First-principles data

eta-Mn3N2 (#139)
functional: r2SCAN
Mn RMS displacement per axis at 0 K: 0.041 Å
N RMS displacement per axis at 0 K: 0.054 Å

B2CaO6Zr (#148)
functional: r2SCAN
Ca RMS displacement per axis at 0 K: 0.049 Å
Zr RMS displacement per axis at 0 K: 0.035 Å
B RMS displacement per axis at 0 K: 0.052 Å
O RMS displacement per axis at 0 K: 0.057 Å

Li4O4Ti (#63)
functional: r2SCAN
Li RMS displacement per axis at 0 K: 0.080 Å
Ti RMS displacement per axis at 0 K: 0.039 Å
O RMS displacement per axis at 0 K: 0.058 Å

In2O6Rb3Tl (#12)
functional: r2SCAN
Rb RMS displacement per axis at 0 K: 0.045 Å
Tl RMS displacement per axis at 0 K: 0.030 Å
In RMS displacement per axis at 0 K: 0.034 Å
O RMS displacement per axis at 0 K: 0.058 Å

Ba2Bi2O5 (#14)
functional: r2SCAN
Ba RMS displacement per axis at 0 K: 0.040 Å
Bi RMS displacement per axis at 0 K: 0.033 Å
O RMS displacement per axis at 0 K: 0.068 Å

Ag2O7W2 (#2)
functional: r2SCAN
Ag RMS displacement per axis at 0 K: 0.047 Å
W RMS displacement per axis at 0 K: 0.030 Å
O RMS displacement per axis at 0 K: 0.061 Å

Ca4OPSb (#107)
functional: r2SCAN
Ca RMS displacement per axis at 0 K: 0.054 Å
Sb RMS displacement per axis at 0 K: 0.038 Å
P RMS displacement per axis at 0 K: 0.056 Å
O RMS displacement per axis at 0 K: 0.058 Å

BNaO3Sr (#14)
functional: r2SCAN
Na RMS displacement per axis at 0 K: 0.060 Å
Sr RMS displacement per axis at 0 K: 0.041 Å
B RMS displacement per axis at 0 K: 0.053 Å
O RMS displacement per axis at 0 K: 0.063 Å

CaF4Fe (#15)
functional: r²SCAN+U
Ca RMS displacement per axis at 0 K: 0.047 Å
Fe RMS displacement per axis at 0 K: 0.045 Å
F RMS displacement per axis at 0 K: 0.064 Å

AsIrS (#29)
functional: r2SCAN
Ir RMS displacement per axis at 0 K: 0.025 Å
As RMS displacement per axis at 0 K: 0.032 Å
S RMS displacement per axis at 0 K: 0.041 Å

Ca5As4P4 (C2/m)
functional: r2SCAN
Ca RMS displacement per axis at 0 K: 0.054 Å
As RMS displacement per axis at 0 K: 0.043 Å
P RMS displacement per axis at 0 K: 0.050 Å

Ca3K2O10Si3 (#15)
functional: r2SCAN
K RMS displacement per axis at 0 K: 0.055 Å
Ca RMS displacement per axis at 0 K: 0.049 Å
Si RMS displacement per axis at 0 K: 0.041 Å
O RMS displacement per axis at 0 K: 0.061 Å

Ba4P2Pd (#122)
functional: r²SCAN+rVV10
Ba RMS displacement per axis at 0 K: 0.043 Å
Pd RMS displacement per axis at 0 K: 0.052 Å
P RMS displacement per axis at 0 K: 0.059 Å

Cr4Se8Sn (#216)
functional: r2SCAN
Cr RMS displacement per axis at 0 K: 0.044 Å
Sn RMS displacement per axis at 0 K: 0.037 Å
Se RMS displacement per axis at 0 K: 0.042 Å

K2GeAs2 (Ibam)
functional: r²SCAN+rVV10
K RMS displacement per axis at 0 K: 0.068 Å
Ge RMS displacement per axis at 0 K: 0.043 Å
As RMS displacement per axis at 0 K: 0.049 Å

CuGaMg2Se4 (#121)
functional: r2SCAN
Cu RMS displacement per axis at 0 K: 0.056 Å
Mg RMS displacement per axis at 0 K: 0.060 Å
Ga RMS displacement per axis at 0 K: 0.045 Å
Se RMS displacement per axis at 0 K: 0.044 Å

MoN3Y (#40)
functional: r2SCAN
Y RMS displacement per axis at 0 K: 0.039 Å
Mo RMS displacement per axis at 0 K: 0.031 Å
N RMS displacement per axis at 0 K: 0.057 Å

Ba4O10Ti3 (#42)
functional: r2SCAN
Ba RMS displacement per axis at 0 K: 0.035 Å
Ti RMS displacement per axis at 0 K: 0.039 Å
O RMS displacement per axis at 0 K: 0.058 Å

La4N2S3 (#15)
functional: r2SCAN
La RMS displacement per axis at 0 K: 0.035 Å
N RMS displacement per axis at 0 K: 0.058 Å
S RMS displacement per axis at 0 K: 0.056 Å

Ba2SrGa2As4 (C2/m)
functional: r²SCAN+rVV10
Ba RMS displacement per axis at 0 K: 0.042 Å
Sr RMS displacement per axis at 0 K: 0.043 Å
Ga RMS displacement per axis at 0 K: 0.045 Å
As RMS displacement per axis at 0 K: 0.044 Å

AgBi5Se8 (#216)
functional: r²SCAN+rVV10
Ag RMS displacement per axis at 0 K: 0.053 Å
Bi RMS displacement per axis at 0 K: 0.041 Å
Se RMS displacement per axis at 0 K: 0.050 Å

Ca2O5Te (#15)
functional: r2SCAN
Ca RMS displacement per axis at 0 K: 0.047 Å
Te RMS displacement per axis at 0 K: 0.028 Å
O RMS displacement per axis at 0 K: 0.057 Å

GaS (#160)
functional: r²SCAN+rVV10
Ga RMS displacement per axis at 0 K: 0.044 Å
S RMS displacement per axis at 0 K: 0.050 Å

Ga6MnSm2 (#225)
functional: r2SCAN
Sm RMS displacement per axis at 0 K: 0.034 Å
Mn RMS displacement per axis at 0 K: 0.043 Å
Ga RMS displacement per axis at 0 K: 0.043 Å